Within r2SCAN+rVV10, rhombohedral ZnIn2S4 (R3m) is found to have an electron DOS mass m_de of 0.17 mₑ, an effective density of states at the conduction band edge at room temperature of 1.8e+18 cm⁻³, an energy offset of the second conduction band from the first of 1.41 eV, a m_h of 0.81 mₑ, a density-of-states mass m_d* for holes of 2.4 mₑ and a N_v at room temperature of 9.3e+19 cm⁻³. Within r2SCAN+rVV10, Tl2BiAsTe4 (P2/m) is found to have an electron DOS mass m_de of 0.12 mₑ, an effective density of states at the conduction band edge at room temperature of 1.1e+18 cm⁻³, an energy offset of the second conduction band from the first of 0.13 eV, a m_h of 0.17 mₑ, a density-of-states mass m_d* for holes of 0.42 mₑ and a N_v at room temperature of 6.7e+18 cm⁻³. C17H16ClN3O2 (P-1) was studied in r2SCAN+rVV10, where its electron DOS mass m_de equals 6.5 mₑ, its effective density of states at the conduction band edge at room temperature equals 4.1e+20 cm⁻³, its energy offset of the second conduction band from the first equals 0.14 eV, its m_h equals 8.5 mₑ, its density-of-states mass m_d* for holes equals 9.6 mₑ and its N_v at room temperature equals 7.5e+20 cm⁻³. SrCo(SO4)2 (R-3) was studied in r2SCAN+U, where its electron DOS mass m_de equals 32 mₑ, its effective density of states at the conduction band edge at room temperature equals 4.5e+21 cm⁻³, its energy offset of the next same-spin conduction band equals 1.01 eV, its opposite-spin CB edge relative to the overall CB minimum equals 2.01 eV, its m_h equals 6.6 mₑ and its density-of-states mass m_d* for holes equals 10 mₑ. Within r2SCAN+rVV10, C12H16B2Mg (P21/c) is found to have an electron DOS mass m_de of 7.7 mₑ, an effective density of states at the conduction band edge at room temperature of 5.4e+20 cm⁻³, an energy offset of the second conduction band from the first of 0.00 eV, a m_h of 6.4 mₑ, a density-of-states mass m_d* for holes of 5.9 mₑ and a N_v at room temperature of 3.6e+20 cm⁻³. Within r2SCAN+U, Ni2Fe3P6TeO24 (R3) is found to have an electron DOS mass m_de of 1.2 mₑ, an effective density of states at the conduction band edge at room temperature of 3.4e+19 cm⁻³, an energy offset of the next same-spin conduction band of 1.52 eV, an opposite-spin CB edge relative to the overall CB minimum of 1.61 eV, a m_h of 8.8 mₑ and a density-of-states mass m_d* for holes of 6.1 mₑ. Within r2SCAN, RbK4Np3O12 (Im-3m) is found to have an electron DOS mass m_de of 29 mₑ, an effective density of states at the conduction band edge at room temperature of 4e+21 cm⁻³, an energy offset of the next same-spin conduction band of 0.45 eV, a density-of-states mass m_d* for holes of 31 mₑ, a N_v at room temperature of 4.2e+21 cm⁻³ and an E(VB) − E(VB−1) in the spin channel of the valence-band maximum of 0.60 eV. Within r2SCAN+rVV10, PtBr4 (P2/c) is found to have an electron DOS mass m_de of 2.8 mₑ, an effective density of states at the conduction band edge at room temperature of 1.2e+20 cm⁻³, an energy offset of the second conduction band from the first of 0.12 eV, a m_h of 1.6 mₑ, a density-of-states mass m_d* for holes of 1.6 mₑ and a N_v at room temperature of 5.1e+19 cm⁻³. Within r2SCAN, Na6NpO6 (R-3) is found to have an electron DOS mass m_de of 9.4 mₑ, an effective density of states at the conduction band edge at room temperature of 7.2e+20 cm⁻³, an energy offset of the next same-spin conduction band of 0.00 eV, an opposite-spin CB edge relative to the overall CB minimum of 0.13 eV, a density-of-states mass m_d* for holes of 32 mₑ and a N_v at room temperature of 4.5e+21 cm⁻³. Within r2SCAN, Ba2CuMgSb2F14 (P-1) is found to have an electron DOS mass m_de of 15 mₑ, an effective density of states at the conduction band edge at room temperature of 1.4e+21 cm⁻³, an energy offset of the next same-spin conduction band of 0.83 eV, an opposite-spin CB edge relative to the overall CB minimum of 3.06 eV, a density-of-states mass m_d* for holes of 11 mₑ and a N_v at room temperature of 9.5e+20 cm⁻³. BaAgTaSe4 (P2_1/m) was studied in r2SCAN+rVV10, where its electron DOS mass m_de equals 5.3 mₑ, its effective density of states at the conduction band edge at room temperature equals 3e+20 cm⁻³, its energy offset of the second conduction band from the first equals 0.00 eV, its m_h equals 1.3 mₑ, its density-of-states mass m_d* for holes equals 1.7 mₑ and its N_v at room temperature equals 5.4e+19 cm⁻³. Within r2SCAN, TcO(SO4) (C2/c) is found to have an electron DOS mass m_de of 6.5 mₑ, an effective density of states at the conduction band edge at room temperature of 4.2e+20 cm⁻³, an energy offset of the next same-spin conduction band of 0.00 eV, an opposite-spin CB edge relative to the overall CB minimum of 0.61 eV, a m_h of 1.7 mₑ and a density-of-states mass m_d* for holes of 3.0 mₑ. Mg2MnN3 (Cmc2_1) was studied in r2SCAN, where its electron DOS mass m_de equals 2.8 mₑ, its effective density of states at the conduction band edge at room temperature equals 1.2e+20 cm⁻³, its energy offset of the next same-spin conduction band equals 0.09 eV, its m_h equals 3.2 mₑ, its density-of-states mass m_d* for holes equals 3.9 mₑ and its N_v at room temperature equals 1.9e+20 cm⁻³. Within r2SCAN, Rb3Ca2RhO6 (C2/m) is found to have an electron DOS mass m_de of 3.9 mₑ, an effective density of states at the conduction band edge at room temperature of 2e+20 cm⁻³, an energy offset of the next same-spin conduction band of 0.04 eV, an opposite-spin CB edge relative to the overall CB minimum of 1.87 eV, a m_h of 8.3 mₑ and a density-of-states mass m_d* for holes of 9.0 mₑ. double perovskite Sr2MnUO6 was studied in r2SCAN+U, where its electron DOS mass m_de equals 27 mₑ, its effective density of states at the conduction band edge at room temperature equals 3.6e+21 cm⁻³, its energy offset of the next same-spin conduction band equals 0.00 eV, its opposite-spin CB edge relative to the overall CB minimum equals 0.14 eV, its m_h equals 3.6 mₑ and its density-of-states mass m_d* for holes equals 5.4 mₑ. KCdAsO4 (R-3) was studied in r2SCAN, where its electron DOS mass m_de equals 0.47 mₑ, its effective density of states at the conduction band edge at room temperature equals 8.1e+18 cm⁻³, its energy offset of the second conduction band from the first equals 2.11 eV, its m_h equals 10 mₑ, its density-of-states mass m_d* for holes equals 13 mₑ and its N_v at room temperature equals 1.2e+21 cm⁻³. Cs3AlF6 (R-3) was studied in r2SCAN, where its electron DOS mass m_de equals 0.45 mₑ, its effective density of states at the conduction band edge at room temperature equals 7.5e+18 cm⁻³, its energy offset of the second conduction band from the first equals 0.74 eV, its density-of-states mass m_d* for holes equals 41 mₑ, its N_v at room temperature equals 6.6e+21 cm⁻³ and its energy offset between the first and second valence bands equals 0.00 eV. C16H20O3 (P-1) was studied in r2SCAN+rVV10, where its electron DOS mass m_de equals 6.5 mₑ, its effective density of states at the conduction band edge at room temperature equals 4.2e+20 cm⁻³, its energy offset of the second conduction band from the first equals 0.28 eV, its m_h equals 4.7 mₑ, its density-of-states mass m_d* for holes equals 4.0 mₑ and its N_v at room temperature equals 2e+20 cm⁻³. Within r2SCAN+rVV10, K3AcBi2S6 (C2/m) is found to have an electron DOS mass m_de of 1.3 mₑ, an effective density of states at the conduction band edge at room temperature of 3.6e+19 cm⁻³, an energy offset of the second conduction band from the first of 0.71 eV, a m_h of 2.3 mₑ, a density-of-states mass m_d* for holes of 8.1 mₑ and a N_v at room temperature of 5.8e+20 cm⁻³. Ba2GeS5 (Cm) was studied in r2SCAN+rVV10, where its electron DOS mass m_de equals 1.8 mₑ, its effective density of states at the conduction band edge at room temperature equals 6e+19 cm⁻³, its energy offset of the second conduction band from the first equals 0.82 eV, its m_h equals 1.2 mₑ, its density-of-states mass m_d* for holes equals 2.6 mₑ and its N_v at room temperature equals 1e+20 cm⁻³. Rb3KTl4Cl8 (R-3m) was studied in r2SCAN+rVV10, where its electron DOS mass m_de equals 0.50 mₑ, its effective density of states at the conduction band edge at room temperature equals 8.8e+18 cm⁻³, its energy offset of the second conduction band from the first equals 0.43 eV, its m_h equals 4.4 mₑ, its density-of-states mass m_d* for holes equals 8.9 mₑ and its N_v at room temperature equals 6.7e+20 cm⁻³. Tl4CeSe4 (C2/m) was studied in r2SCAN+rVV10, where its electron DOS mass m_de equals 31 mₑ, its effective density of states at the conduction band edge at room temperature equals 4.3e+21 cm⁻³, its energy offset of the second conduction band from the first equals 0.00 eV, its m_h equals 1.1 mₑ, its density-of-states mass m_d* for holes equals 2.3 mₑ and its N_v at room temperature equals 8.9e+19 cm⁻³. Within r2SCAN+rVV10, AgIn2Te3At (Cm) is found to have an electron DOS mass m_de of 0.17 mₑ, an effective density of states at the conduction band edge at room temperature of 1.7e+18 cm⁻³, an energy offset of the second conduction band from the first of 0.60 eV, a m_h of 0.53 mₑ, a density-of-states mass m_d* for holes of 1.4 mₑ and a N_v at room temperature of 4.3e+19 cm⁻³. Within r2SCAN+U, CaMoF6 (R-3) is found to have an electron DOS mass m_de of 6.7 mₑ, an effective density of states at the conduction band edge at room temperature of 4.3e+20 cm⁻³, an energy offset of the next same-spin conduction band of 3.31 eV, an opposite-spin CB edge relative to the overall CB minimum of 1.13 eV, a m_h of 20 mₑ and a density-of-states mass m_d* for holes of 18 mₑ. Within r2SCAN+rVV10, C16H11BrCl2O2 (P-1) is found to have an electron DOS mass m_de of 5.1 mₑ, an effective density of states at the conduction band edge at room temperature of 2.9e+20 cm⁻³, an energy offset of the second conduction band from the first of 0.18 eV, a m_h of 15 mₑ, a density-of-states mass m_d* for holes of 7.4 mₑ and a N_v at room temperature of 5.1e+20 cm⁻³. Within r2SCAN, Cs3Rb3ZnF8 (R-3m) is found to have an electron DOS mass m_de of 0.61 mₑ, an effective density of states at the conduction band edge at room temperature of 1.2e+19 cm⁻³, an energy offset of the second conduction band from the first of 1.94 eV, a m_h of 50 mₑ, a density-of-states mass m_d* for holes of 35 mₑ and a N_v at room temperature of 5.1e+21 cm⁻³. Within r2SCAN+rVV10, Hg5I2 (C2/m) is found to have an electron DOS mass m_de of 0.11 mₑ, an effective density of states at the conduction band edge at room temperature of 8.8e+17 cm⁻³, an energy offset of the second conduction band from the first of 0.51 eV, a m_h of 0.58 mₑ, a density-of-states mass m_d* for holes of 2.1 mₑ and a N_v at room temperature of 7.8e+19 cm⁻³. Within r2SCAN+U, CeZr2F11 (Ibam) is found to have an electron DOS mass m_de of 26 mₑ, an effective density of states at the conduction band edge at room temperature of 3.3e+21 cm⁻³, an energy offset of the next same-spin conduction band of 0.00 eV, an opposite-spin CB edge relative to the overall CB minimum of 0.50 eV, a density-of-states mass m_d* for holes of 25 mₑ and a N_v at room temperature of 3.2e+21 cm⁻³. Within r2SCAN+U, AcNiRuO6 (P312) is found to have an electron DOS mass m_de of 14 mₑ, an effective density of states at the conduction band edge at room temperature of 1.4e+21 cm⁻³, an energy offset of the next same-spin conduction band of 0.16 eV, a m_h of 17 mₑ, a density-of-states mass m_d* for holes of 18 mₑ and a N_v at room temperature of 1.9e+21 cm⁻³. Cs2Ce2US6 (C2/m) was studied in r2SCAN+rVV10, where its electron DOS mass m_de equals 12 mₑ, its effective density of states at the conduction band edge at room temperature equals 1e+21 cm⁻³, its energy offset of the next same-spin conduction band equals 0.18 eV, its opposite-spin CB edge relative to the overall CB minimum equals 0.77 eV, its m_h equals 45 mₑ and its density-of-states mass m_d* for holes equals 12 mₑ. Cs2Na2IrO4 (C2/m) was studied in r2SCAN, where its electron DOS mass m_de equals 19 mₑ, its effective density of states at the conduction band edge at room temperature equals 2.2e+21 cm⁻³, its energy offset of the next same-spin conduction band equals 0.03 eV, its m_h equals 49 mₑ, its density-of-states mass m_d* for holes equals 12 mₑ and its N_v at room temperature equals 1e+21 cm⁻³. Within r2SCAN, Na2UTiSe4 (P2/m) is found to have an electron DOS mass m_de of 2.5 mₑ, an effective density of states at the conduction band edge at room temperature of 1e+20 cm⁻³, an energy offset of the next same-spin conduction band of 0.17 eV, an opposite-spin CB edge relative to the overall CB minimum of 0.55 eV, a m_h of 3.1 mₑ and a density-of-states mass m_d* for holes of 7.7 mₑ.